First-principles data

Calculations on FeSn2(BO3)2 in C2/m, monoclinic with r2SCAN+U+rVV10 yield an electron mass (along b) of 0.24 m_e, an electron mass (at 26° from the normal to the bc plane) of 0.65 m_e and an electron mass (at 26° from c) of 1.3 m_e.
Calculations on Y2RhSbO7 in Imma with r2SCAN yield an electron mass (along b) of 0.63 m_e, an electron mass (along c) of 0.72 m_e and an electron mass (along a) of 1.5 m_e.
With r2SCAN, we obtain for Mg2CdPuO6 in R3, rhombohedral an electron mass (along c) of 8.1 m_e.
Calculations on TlYIn2O6 in R3 with r2SCAN yield an electron mass (in the ab plane) of 0.26 m_e and an electron mass (along c) of 0.30 m_e.
Calculations on Ga2SbOCl7 in P2_1/m, monoclinic with r2SCAN+rVV10 yield an electron mass (along b) of 2.5 m_e, an electron mass (at 7° from c) of 4.5 m_e and an electron mass (at 7° from the normal to the bc plane) of 8.6 m_e.
Calculations on LiCuSbO4 in Imma, orthorhombic with r2SCAN yield an electron mass (along a) of 2.1 m_e, an electron mass (along b) of 4.3 m_e and an electron mass (along c) of 29 m_e.
With r2SCAN+U, we obtain for CoCO3 in Pnma, orthorhombic an electron mass (along a) of 7.8 m_e and an electron mass (along c) of 15 m_e.
With r2SCAN+rVV10, we obtain for La2ONAt in C2/m, monoclinic an electron mass (at 6° from the normal to the bc plane) of 0.42 m_e, an electron mass (along b) of 0.43 m_e and an electron mass (at 6° from c) of 0.72 m_e.
Calculations on Tl2Dy2ZrSe6 in C2/m, monoclinic with r2SCAN+rVV10 yield an electron mass (along b) of 0.36 m_e, an electron mass (at 15° from the normal to the bc plane) of 1.3 m_e and an electron mass (at 15° from c) of 3.0 m_e.
Calculations on C26H36N4O6 in P-1, triclinic with r2SCAN+rVV10 yield an electron mass (along a) of 2.1 m_e and an electron mass (at 8° from the normal to the ac plane) of 25 m_e.
With r2SCAN+U, we obtain for BaAg2NiF6 in P2_1/c, monoclinic an electron mass (along b) of 0.49 m_e, an electron mass (at 11° from [10−1]) of 0.51 m_e and an electron mass (at 24° from [101]) of 0.54 m_e.
Calculations on MnAlW2O8 in Pc, monoclinic with r2SCAN+U yield an electron mass (at 14° from the normal to the ab plane) of 4.5 m_e, an electron mass (along b) of 5.0 m_e and an electron mass (at 14° from a) of 7.0 m_e.